DFT results

According to DFT (r2SCAN), Y3Sc3RuTe2 (space group P-62m, no. 189) has a log moment slope with log volume of 4.24 and a hydrostatic bulk modulus of 67.9 GPa. At the DFT (r2SCAN) level, ordered Cd0.5Zn0.5S (space group Pna2_1, no. 33) shows an electron Frohlich coupling of 0.570, an electron polaron binding of 22 meV, an electron polaron mass of 0.20 m_e, a hole Frohlich coupling of 1.28, a hole polaron binding of 50 meV and a hole polaron mass of 1.3 m_e. At the r2SCAN+rVV10 level, a-SiO2–La2O3–Al2O3 (81.7 mol% SiO2, 12.4 mol% La2O3, 5.9 mol% Al2O3) (remark: a learned potential made the glass) shows a harmonic heat capacity (500 K) of 0.711 J/(g K) and a harmonic heat capacity (600 K) of 0.752 J/(g K). At the DFT (r2SCAN) level, Ba2AuP (space group R-3m, no. 166) shows a calculated smallest direct gap of 0.866 eV. At the DFT (r2SCAN) level, KSrBe2(BO3)2F (space group P6_3/m, no. 176) (T/K = 300) shows a lattice thermal conductivity (a) of 2.9 W/(m K), a lattice thermal conductivity (b) of 2.9 W/(m K) and a lattice thermal conductivity (c) of 1.4 W/(m K). According to DFT (r2SCAN), Ca3GaN3 (space group Cmcm, no. 63) (T/K = 300) has a cubic forces at classical thermal displacements percent of harmonic of 16, a four phonon percent of heat carrying phonons scattering of 7 and a tunnelling percent of conductivity of 7. At the DFT (r2SCAN) level, Ni3Pt4Sb (space group I4/mmm, no. 139) shows a colour CIELAB (L*) of 82, a colour CIELAB (a*) of 1, a colour CIELAB (b*) of 2 and a colour CIELAB (C*) of 2. According to r2SCAN+rVV10, MgGaAlTe4 (space group I-4) (at 600 K) has a median free path (heat carriers) of 33 nm, a median speed (heat carriers) of 1.8 km/s and a median lifetime (heat carriers) of 18 ps. At the DFT (r2SCAN) level, ZrPdCuAl (space group P6_3mc, no. 186) shows a volume of 16.3 Å³ per atom. At the DFT (r2SCAN) level, the (100) RbCuUS3 surface (space group Cmcm, no. 63) (top layer RbCuUS3, then RbCuUS3) shows a tensile surface stress averaged over directions of 0.1 N/m. At the PET-OMat-S+D3(BJ) (machine-learned potential) level, Cu4SnGeS6 (space group P1) (1 + 1 superlattice) shows a shear modulus (Hill average) of 26.99 GPa, a Young's modulus (Hill average) of 72.65 GPa, a highest zone-centre vibration of the computed cell of 374.6 cm⁻¹, a Poisson's ratio (Hill average) of 0.345, a longitudinal speed of sound in a polycrystal of 4.934 km/s and a transverse speed of sound in a polycrystal of 2.397 km/s. At the r2SCAN with HSE06 band edges level, N on O's site in Pb3ZrTi2O9 (space group Cm) (site 4b at 0.2 0.25 -0.03) shows a zero phonon line (electron capture at charge 0) of 2.65 eV. According to SCAN, MgIrRhAl (space group F-43m, no. 216) has a volume of 13.5 Å³ per atom. According to r2SCAN+rVV10, Y2Mn2Te5 (space group C2/m, no. 12) has a density of 5.19 g/cm³, an energy above competing phases of 45 meV/atom and a cohesive energy of 4.27 eV/atom. At the r2SCAN+rVV10 level, Ge and Sc on each other's sites in Sc2GeTe4 (space group C2/m) (charge: 0) shows an energy to exchange two nearby atoms of -0.07 eV. At the r2SCAN+rVV10 level, the (20-1) RbSb2 surface (space group C2/m, no. 12) (top layer Sb, then Sb and Rb) shows a tensile surface stress averaged over directions of 0.0 N/m. According to DFT (r2SCAN), CaCoZnP (space group P4/nmm, no. 129) has an electrons per atom (filled shells, Co 3d) of 8.0, a band centre from the Fermi level (filled shells, Co 3d) of -2.35 eV, an electrons per atom (filled shells, Zn 3d) of 10, a band centre from the Fermi level (filled shells, Zn 3d) of -7.38 eV, an electrons per atom (filled shells, P 3p) of 4.1 and a band centre from the Fermi level (filled shells, P 3p) of -4.46 eV. According to DFT (r2SCAN), Cu2MnInS4 (space group I-42m, no. 121) has a bulk modulus of 72 GPa. According to DFT (r2SCAN), Sc3ZnGa2 (space group P-3m1, no. 164) has a net magnetic moment of 0.00 μB per atom. According to PET-OMat-S (machine-learned potential), Cs2TlInI4 (space group P2/m, no. 10) has a shear modulus (Hill average) of 4.70 GPa, a Young's modulus (Hill average) of 12.27 GPa, a Poisson's ratio (Hill average) of 0.307, a longitudinal speed of sound in a polycrystal of 1.967 km/s, a transverse speed of sound in a polycrystal of 1.039 km/s and an elastic Debye temperature of 92.56 K. At the DFT (r2SCAN) level, Ir2Se3 (space group R-3c) shows a volume of 19.1 Å³ per atom. According to r2SCAN+rVV10, Ba4As2O(001) (I4/mmm) grown on RbI(100) (Fm-3m) has a work of separation of 0.478 J/m², a shortest distance across of 3.49 Å and an interface dipole of -0.343 eV. According to r2SCAN+U, CaFe2Ti2(PO4)6 (space group R3, no. 146) has an electron density of states mass of 9.6 m_e, an effective density of conduction states at 300 K of 7.5e+20 per cm³, a distance to the next conduction band of its spin of 0.00 eV, a distance to the conduction bottom of the other spin of 1.75 eV, a hole mass of 8.7 m_e and a hole density of states mass of 9.1 m_e. According to r2SCAN + spin-orbit coupling, n-type conduction in CaAl2TiO6 (space group C2/c, no. 15) (remark: The electrons are so heavy that they may hop rather than move in bands, which the calculation assumes) has a highest power factor over relaxation time (300 K) of 3.8 ×10¹⁰ W/(m K² s), a highest power factor over relaxation time (600 K) of 3.1 ×10¹⁰ W/(m K² s) and a highest power factor over relaxation time (900 K) of 2.5 ×10¹⁰ W/(m K² s).